Computed values

InTiF5 (Immm) by r²SCAN+U (remark: has imaginary modes) → high-frequency dielectric constant ε∞ 2.90, refractive index n 1.70, refractive index anisotropy (Δn) 0.094, R (below Eg) 0.068, electronic part of the polarisability (αel) 12.4 Å³ per formula unit, frequency of the highest polar LO mode 734 1/cm
LiBO2 (P21/c) by r2SCAN meta-GGA → high-frequency dielectric constant ε∞ 2.51, ionic dielectric constant ε_ion 2.64, refractive index n 1.58, refractive index anisotropy (Δn) 0.124, R (below Eg) 0.051, electronic part of the polarisability (αel) 2.94 Å³ per formula unit
BiCoSeO6 (P-31c) by r²SCAN+U → high-frequency dielectric constant ε∞ 5.85, ionic dielectric constant ε_ion 20.3, refractive index n 2.42, refractive index anisotropy (Δn) 0.073, R (below Eg) 0.172, electronic part of the polarisability (αel) 15.4 Å³ per formula unit
HfSnO4 (I41/a) by HSE06 hybrid DFT → high-frequency dielectric constant ε∞ 4.36, refractive index n 2.09, refractive index anisotropy (Δn) 0.078, R (below Eg) 0.124, electronic part of the polarisability (αel) 8.56 Å³ per formula unit
Ba2CoF6 (I4/mmm) by HSE06 hybrid DFT → high-frequency dielectric constant ε∞ 2.46, refractive index n 1.57, refractive index anisotropy (Δn) 0.011, R (below Eg) 0.049, electronic part of the polarisability (αel) 10.6 Å³ per formula unit
Nd3FeO6 (Cmc21) by r²SCAN+U and HSE06 → high-frequency dielectric constant ε∞ 4.02, ionic dielectric constant ε_ion 10.4, refractive index n 2.01, refractive index anisotropy (Δn) 0.040, R (below Eg) 0.112, electronic part of the polarisability (αel) 18.0 Å³ per formula unit
CaSi2B2O8 (Pnma) by r2SCAN meta-GGA → high-frequency dielectric constant ε∞ 2.70, ionic dielectric constant ε_ion 4.33, refractive index n 1.64, refractive index anisotropy (Δn) 0.004, R (below Eg) 0.059, electronic part of the polarisability (αel) 11.8 Å³ per formula unit [expt.: refractive index 1.633 (danburite, at 589 nm), size of the birefringence 0.006 (danburite, single crystal, at 589 nm)]
spinel manganese gallate by PBEsol+U → high-frequency dielectric constant ε∞ 4.27, ionic dielectric constant ε_ion 6.85, refractive index n 2.07, refractive index anisotropy (Δn) 0.000, R (below Eg) 0.121, electronic part of the polarisability (αel) 9.44 Å³ per formula unit
SrPtWO6 (P312) by r2SCAN meta-GGA → high-frequency dielectric constant ε∞ 4.79, ionic dielectric constant ε_ion 8.89, refractive index n 2.19, refractive index anisotropy (Δn) 0.568, R (below Eg) 0.139, electronic part of the polarisability (αel) 17.0 Å³ per formula unit
SrGe4O9 (P321) by HSE06 hybrid DFT → high-frequency dielectric constant ε∞ 3.09, refractive index n 1.76, refractive index anisotropy (Δn) 0.001, R (below Eg) 0.076, electronic part of the polarisability (αel) 17.5 Å³ per formula unit
Rb2TeO3 (C2/m) by HSE06 hybrid DFT → high-frequency dielectric constant ε∞ 2.59, refractive index n 1.61, refractive index anisotropy (Δn) 0.038, R (below Eg) 0.055, electronic part of the polarisability (αel) 11.6 Å³ per formula unit
boron suboxide (R-3m) by HSE06 hybrid DFT → high-frequency dielectric constant ε∞ 5.40, refractive index n 2.32, refractive index anisotropy (Δn) 0.126, R (below Eg) 0.158, electronic part of the polarisability (αel) 7.26 Å³ per formula unit
orthorhombic cesium lead tribromide (Pnma), lattice parameters and atomic positions from r2SCAN+rVV10 by r2SCAN meta-GGA → high-frequency dielectric constant ε∞ 4.09
CuCo4GaS8 (F-43m) by HSE06 hybrid DFT → high-frequency dielectric constant ε∞ 10.1, refractive index n 3.18, refractive index anisotropy (Δn) 0.000, R (below Eg) 0.272, electronic part of the polarisability (αel) 38.9 Å³ per formula unit
Ca2Mg5Si8O22(OH)2 (C2/m) by RPBE → high-frequency dielectric constant ε∞ 2.69
Ba2Pb2Ti3GeO12 (R3m) by r²SCANh → high-frequency dielectric constant ε∞ 5.55, frequency of the softest optical mode at the Brillouin-zone center 27 1/cm, wavenumber of the highest vibrational mode at the Brillouin zone center with TO–LO splitting 804 1/cm
SbTeI (C2/m) by r²SCAN and r²SCAN+rVV10 → high-frequency dielectric constant ε∞ 10.9, ionic dielectric constant ε_ion 32.3, refractive index n 3.30, refractive index anisotropy (Δn) 1.054, R (below Eg) 0.286, electronic part of the polarisability (αel) 19.6 Å³ per formula unit
Mn4Nb2O9 (P-3c1) by r²SCAN+U and HSE06 → high-frequency dielectric constant ε∞ 4.62, ionic dielectric constant ε_ion 13.3, refractive index n 2.15, refractive index anisotropy (Δn) 0.076, R (below Eg) 0.133, electronic part of the polarisability (αel) 22.9 Å³ per formula unit
VP2O6 (C2/c) by r²SCAN+U and HSE06 → high-frequency dielectric constant ε∞ 2.78, ionic dielectric constant ε_ion 2.64, refractive index n 1.67, refractive index anisotropy (Δn) 0.024, R (below Eg) 0.063, electronic part of the polarisability (αel) 9.35 Å³ per formula unit
Ca2In2O5 (Ima2) by HSE06 hybrid DFT → high-frequency dielectric constant ε∞ 3.67, refractive index n 1.92, refractive index anisotropy (Δn) 0.014, R (below Eg) 0.099, electronic part of the polarisability (αel) 14.3 Å³ per formula unit
double perovskite Ba2MnWO6 (Fm-3m) by PBEsol+U → high-frequency dielectric constant ε∞ 4.88, ionic dielectric constant ε_ion 30.0, refractive index n 2.21, refractive index anisotropy (Δn) 0.000, R (below Eg) 0.142, electronic part of the polarisability (αel) 18.5 Å³ per formula unit
diamond-cubic Ge (Fd-3m) by r2SCAN meta-GGA → high-frequency dielectric constant ε∞ 17.5, ionic dielectric constant ε_ion 0.00, refractive index n 4.18, refractive index anisotropy (Δn) 0.000, R (below Eg) 0.377, electronic part of the polarisability (αel) 4.61 Å³ per formula unit [expt.: electronic permittivity 16.2 (diamond), refractive index 4 (rounded)]
Rb6Te2O9 (C2/c) by r2SCAN meta-GGA → high-frequency dielectric constant ε∞ 2.65, ionic dielectric constant ε_ion 4.88, refractive index n 1.63, refractive index anisotropy (Δn) 0.022, R (below Eg) 0.057, electronic part of the polarisability (αel) 30.0 Å³ per formula unit
Cs3AuGe4 (Pmmn) by r2SCAN meta-GGA → high-frequency dielectric constant ε∞ 7.79, ionic dielectric constant ε_ion 3.74, refractive index n 2.79, refractive index anisotropy (Δn) 1.228, R (below Eg) 0.223, electronic part of the polarisability (αel) 48.8 Å³ per formula unit
Li2Cr2O7·2H2O (C2/c) by HSE06 hybrid DFT → high-frequency dielectric constant ε∞ 2.82, refractive index n 1.68, refractive index anisotropy (Δn) 0.054, R (below Eg) 0.064, electronic part of the polarisability (αel) 16.3 Å³ per formula unit
Ba4Lu6O13 (Iba2) by HSE06 hybrid DFT → high-frequency dielectric constant ε∞ 3.66, refractive index n 1.91, refractive index anisotropy (Δn) 0.022, R (below Eg) 0.098, electronic part of the polarisability (αel) 42.7 Å³ per formula unit
CuAlTeSe (I212121) by HSE06 hybrid DFT → high-frequency dielectric constant ε∞ 7.11, refractive index n 2.67, refractive index anisotropy (Δn) 0.013, R (below Eg) 0.207, electronic part of the polarisability (αel) 15.7 Å³ per formula unit
K2MnP2S6 (P21/c) by HSE06 hybrid DFT → high-frequency dielectric constant ε∞ 4.04, refractive index n 2.01, refractive index anisotropy (Δn) 0.251, R (below Eg) 0.113, electronic part of the polarisability (αel) 31.9 Å³ per formula unit
V2Te2O9 (Fdd2) by HSE06 hybrid DFT → high-frequency dielectric constant ε∞ 4.31, frequency of the softest optical mode at the Brillouin-zone center 29 1/cm, wavenumber of the highest vibrational mode at the Brillouin zone center with TO–LO splitting 1072 1/cm
LaTiTaO6 (Pna21) by r2SCAN meta-GGA → high-frequency dielectric constant ε∞ 5.21, ionic dielectric constant ε_ion 67.1, refractive index n 2.28, refractive index anisotropy (Δn) 0.144, R (below Eg) 0.153, electronic part of the polarisability (αel) 15.8 Å³ per formula unit
BaAlBO4 (Cm) by r2SCAN meta-GGA → high-frequency dielectric constant ε∞ 2.85, ionic dielectric constant ε_ion 6.78, refractive index n 1.69, refractive index anisotropy (Δn) 0.026, R (below Eg) 0.066, electronic part of the polarisability (αel) 8.65 Å³ per formula unit
uklonskovite (NaMg(SO4)F·2H2O) by HSE06 hybrid DFT → high-frequency dielectric constant ε∞ 2.19, refractive index n 1.48, refractive index anisotropy (Δn) 0.022, R (below Eg) 0.037, electronic part of the polarisability (αel) 9.15 Å³ per formula unit [expt.: refractive index 1.476 (uklonskovite, at 589 nm, least principal value)]